Computed values

formula, space group, method, result
CaPtAgGa2, P4/nmm, r2SCAN meta-GGA, electric field gradient V_zz at Ca 1.99 ×10²¹ V/m²; EFG asymmetry parameter η at the Ca site 0.00; magnitude of the Ca quadrupole coupling constant 1.96 MHz; highest NQR transition frequency for Ca 0.420 MHz; electric field gradient V_zz at Ag 1.27 ×10²¹ V/m²; EFG asymmetry parameter η at the Ag site 0.00
Zr3Ni8Al, "R3m, no. 160", r2SCAN meta-GGA, electric field gradient V_zz at Al -0.09 ×10²¹ V/m²; EFG asymmetry parameter η at the Al site 0.00; magnitude of the Al quadrupole coupling constant 0.331 MHz; highest NQR transition frequency for Al 0.099 MHz
Mn2TiS4, "Imma, no. 74", r2SCAN meta-GGA, electric field gradient V_zz at Ti 1.14 ×10²¹ V/m²; EFG asymmetry parameter η at the Ti site 0.22; magnitude of the Ti quadrupole coupling constant 6.81 MHz; highest NQR transition frequency for Ti 1.45 MHz
La2Pd4InSn, P-3m1, r2SCAN meta-GGA, electric field gradient V_zz at La -6.36 ×10²¹ V/m²; EFG asymmetry parameter η at the La site 0.00; magnitude of the La quadrupole coupling constant 31.7 MHz; highest NQR transition frequency for La 6.78 MHz; electric field gradient V_zz at In 19.2 ×10²¹ V/m²; EFG asymmetry parameter η at the In site 0.00
LiPtF6, R-3, r2SCAN meta-GGA, electric field gradient V_zz at Li -0.02 ×10²¹ V/m²; electric field gradient V_zz at F 21.8 ×10²¹ V/m²; EFG asymmetry parameter η at the F site 0.19
Li3VO4·8H2O, "P1, no. 1", r2SCAN+rVV10, electric field gradient V_zz at V -1.12 ×10²¹ V/m²; EFG asymmetry parameter η at the V site 0.29; magnitude of the V quadrupole coupling constant 1.41 MHz; highest NQR transition frequency for V 0.300 MHz
C15H12N2OS, "P-1, no. 2", r2SCAN+rVV10, electric field gradient V_zz at O 12.9 ×10²¹ V/m²; EFG asymmetry parameter η at the O site 0.33; magnitude of the O quadrupole coupling constant 7.99 MHz; highest NQR transition frequency for O 2.35 MHz; electric field gradient V_zz at S 15.0 ×10²¹ V/m²; EFG asymmetry parameter η at the S site 0.60
KTlAg2I4, "I222, no. 23", r2SCAN+rVV10, electric field gradient V_zz at K 0.57 ×10²¹ V/m²; EFG asymmetry parameter η at the K site 0.65; magnitude of the K quadrupole coupling constant 0.834 MHz; highest NQR transition frequency for K 0.445 MHz; electric field gradient V_zz at Tl -2.84 ×10²¹ V/m²; EFG asymmetry parameter η at the Tl site 0.23
SrMgZn2Ga2, "P-3m1, no. 164", r2SCAN meta-GGA, electric field gradient V_zz at Ga 7.95 ×10²¹ V/m²; EFG asymmetry parameter η at the Ga site 0.00; magnitude of the Ga quadrupole coupling constant 32.9 MHz; highest NQR transition frequency for Ga 16.4 MHz
Na3SrB5O10, P-1, r2SCAN meta-GGA, electric field gradient V_zz at Sr 4.02 ×10²¹ V/m²; EFG asymmetry parameter η at the Sr site 0.82; magnitude of the Sr quadrupole coupling constant 29.6 MHz; highest NQR transition frequency for Sr 4.65 MHz
Cs2Mn(CO3)2, "R-3m, no. 166", r2SCAN+U, electric field gradient V_zz at Cs 7.53 ×10²¹ V/m²; EFG asymmetry parameter η at the Cs site 0.00; magnitude of the Cs quadrupole coupling constant 0.625 MHz; highest NQR transition frequency for Cs 0.134 MHz; electric field gradient V_zz at Mn 2.73 ×10²¹ V/m²; EFG asymmetry parameter η at the Mn site 0.00
AuZn4, "I4/m, no. 87", r2SCAN meta-GGA, electric field gradient V_zz at Zn -1.15 ×10²¹ V/m²; EFG asymmetry parameter η at the Zn site 0.95; magnitude of the Zn quadrupole coupling constant 3.40 MHz; highest NQR transition frequency for Zn 0.907 MHz